crystal  symmetry  case  method  result
CuC4ONH7Cl  C2/m  free carriers (electrons)  r2SCAN + spin-orbit coupling  highest power factor normalised by the relaxation time at 300 K 7.8 ×10¹⁰ W/(m K² s); highest power factor normalised by the relaxation time at 600 K 11 ×10¹⁰ W/(m K² s); highest power factor normalised by the relaxation time at 900 K 11 ×10¹⁰ W/(m K² s)
Ta2Cr3Ge  P63/mmc  -  DFT (r2SCAN)  Ge 4p electron count per atom (filled states) 3.0; barycentre of the filled part of the Ge 4p band referenced to the Fermi energy -4.27 eV
Cs2CuCl3  C2/c  -  r2SCAN+rVV10  shortest Cu–Cl distance 2.23 Å; shortest Cs–Cl distance 3.41 Å
Tm2O2S  P-3m1  at 600 K  DFT (r2SCAN)  lattice contribution to the thermal conductivity along a within one grain of size 100 nm 6.0 W/(m·K); phonon thermal conductivity in the b direction inside one 100 nm grain 6.0 W/(m·K); lattice thermal conductivity along the c axis within a single 100 nm grain 3.0 W/(m·K)
MgMn2GaGe2  P4mm  -  DFT (r2SCAN)  calculated band-gap energy 0.00 eV
SrRu2Ge2  I4/mmm  -  DFT (r2SCAN)  EFG tensor eigenvalue Vzz for Sr -8.77 ×10²¹ V/m²; electric field gradient asymmetry η at the strontium nucleus 0.00; Sr quadrupolar coupling magnitude 64.7 MHz; highest ν_NQR(Sr) 10.8 MHz; EFG tensor eigenvalue Vzz for Ru 6.74 ×10²¹ V/m²; electric field gradient asymmetry η at the ruthenium nucleus 0.00
Cu4Hg2Sn2Te7I  P1  close pair  DFT (r2SCAN)  energy change ΔE on forming the pair from isolated defects -0.173 eV
Ni3Zn2Ge  P-3m1  -  DFT (r2SCAN)  Ge 4p electron count per atom (filled states) 3.5; barycentre of the filled part of the Ge 4p band referenced to the Fermi energy -4.76 eV